Computed values

Be17 Ca12 O29 in F-43m, cubic, T = 600 K
functional: r²SCAN
median free path (heat carriers): 20 nm
median speed (heat carriers): 4.7 km/s
median lifetime (heat carriers): 4.3 ps

Ac1 N6 P3 in Ibam, orthorhombic
functional: r²SCAN
electron mass (along c): 0.54 m_e
electron mass (along a): 0.82 m_e
electron mass (along b): 1.0 m_e

NiGaGe in F-43m
functional: r²SCAN
formation energy: -0.27 eV/atom

Ni9 Sc1 Sr2 in R-3m, rhombohedral
functional: r²SCAN
electrons per atom (filled shells, Sc 3d): 1.8
band centre from the Fermi level (filled shells, Sc 3d): -2.44 eV
electrons per atom (filled shells, Ni 3d): 8.9
band centre from the Fermi level (filled shells, Ni 3d): -1.86 eV

BaMgZn2 in Amm2
functional: optPBE-vdW
formation energy: -0.17 eV/atom

Hf2CuSb3 in P-4m2, (001) surface, ending in Sb over Hf
functional: r²SCAN
tensile surface stress averaged over directions: 0.9 N/m

Ge1 O6 Pt2 in C2/m, monoclinic
functional: r2SCAN+rVV10
bulk over shear modulus: 1.62
longitudinal sound speed: 4.32 km/s
transverse sound speed: 2.51 km/s
mean sound speed: 2.79 km/s
Debye temperature: 369 K
minimum lattice thermal conductivity: 1.0 W/(m K)

Ag4 Al3 in I4mm, tetragonal
functional: BEEF-vdW
volume: 17.5 Å³/atom

Ga4 Pd3 Sr1 in P4/mmm, tetragonal
functional: r²SCAN
permittivity at 633 nm (ε1): -17
permittivity at 633 nm (ε2): 15

Ag2 Ca1 Sr2 in P4/mbm, tetragonal
functional: r²SCAN
colour CIELAB (L*): 84
colour CIELAB (a*): 3
colour CIELAB (b*): 3
colour CIELAB (C*): 4

Cu2 Mg1 Y1 in Fm-3m, cubic, lattice fixed to that of MgScCu2
functional: r²SCAN
mean distance to the nearest neighbour: 2.750 Å
mean distance from the Y site to its 8 nearest neighbours: 2.750 Å

In1 N2 Sc1 in P2/m, monoclinic
functional: r2SCAN+rVV10
remark: doubtful: it includes the strain energy of another functional's geometry
formation energy: -1.13 eV/atom

Mn1 O4 Ti1 in P21/c, monoclinic
functional: r2SCAN+U and HSE06
highest polar longitudinal frequency: 809 cm-1

Ge1 N1 Ni2 Sr2 in Immm, orthorhombic
functional: r2SCAN+rVV10
remark: the magnetic order is undecided
magnetic moment: 0.18 μB/atom

Mg2 Mn1 Te3(010) surface in Cc, monoclinic, top layer MgMnTe2, then Mg2Te2
functional: r2SCAN+rVV10
surface energy: 0.50 J/m2

AgAlSe2 in R-3m
functional: r²SCAN
shear modulus: 15.5 GPa
Young's modulus: 42.8 GPa
Poisson ratio: 0.39
density: 5.24 g/cm³
hydrostatic bulk modulus: 57.8 GPa
universal anisotropy index: 80
experiment: AgAlSe2 (chalcopyrite, I-42d): density = 5.07 g/cm³ (X-ray)

Hf1 O5 Y2 in P21/c, monoclinic
functional: r2SCAN+SOC
valence spin splitting: 0.00 meV
valence spin splitting coefficient α: 0.00 eV Å
conduction spin splitting: 0.00 meV
conduction spin splitting coefficient α: 0.00 eV Å

Cu1 Li1 Np2 O2 Se2 in P-4m2, tetragonal
functional: r²SCAN
electrons per atom (filled shells, Cu 3d): 9.8
band centre from the valence band top (filled shells, Cu 3d): -3.00 eV
electrons per atom (filled shells, Np 6d): 1.4
band centre from the valence band top (filled shells, Np 6d): -4.98 eV
electrons per atom (filled shells, Np 5f): 4.2
band centre from the valence band top (filled shells, Np 5f): -0.53 eV

Co2 Ge4 Y3 in C2/m, monoclinic
functional: r²SCAN
vibrational free energy (50 K): 30 meV/atom
vibrational free energy (100 K): 26 meV/atom
vibrational free energy (200 K): 8 meV/atom
vibrational free energy (298 K): -22 meV/atom
vibrational free energy (600 K): -156 meV/atom
vibrational free energy (1000 K): -394 meV/atom

BiGeF7 in P21
functional: r²SCAN
largest longitudinal e: 0.52 C/m²
largest longitudinal d: 5.9 pC/N
largest shear d: 6.5 pC/N
size of hydrostatic d: 6.8 pC/N
largest longitudinal g: 58.6 mV m/N
largest thickness coupling k2: 2.8 %

Bi1 O11 Sr2 V3 in P-1, triclinic, manganese dopant on a vanadium site, Wyck. 2i, x/a = 0.14, y/b = 0.11, z/c = 0.84
functional: HSE06
transition level above valence band (+2/+1): 0.38 eV
transition level below conduction band (+2/+1): 3.66 eV
transition level above valence band (+1/0): 1.04 eV
transition level below conduction band (+1/0): 3.01 eV
transition level above valence band (0/-1): 2.46 eV
transition level below conduction band (0/-1): 1.59 eV

P21/m PbTi3O7(100) on Fm-3m PrN(100)
functional: r2SCAN+rVV10 with HSE06 band edges
remark: 4f levels left out
valence offset (film less substrate): -2.08 eV
conduction offset (film less substrate): 0.78 eV

pyrite-type GeN2, uniaxial strain ∥ [111]: -3%, transverse dimensions constant
functional: HSE06
mean distance to the nearest neighbour: 1.614 Å
shortest distance from Ge to its first shell of neighbours: 1.971 Å
longest distance from Ge to its first shell of neighbours: 1.990 Å

glassy germanium-antimony-tellurium-selenium (50 at.% Ge, 5 at.% Sb, 18 at.% Te and 27 at.% Se)
functional: r2SCAN+rVV10
remark: a learned potential made the glass; this method failed its lab check; its conductivities tend to be low
Allen-Feldman thermal conductivity (600 K): 0.186 W/(m K)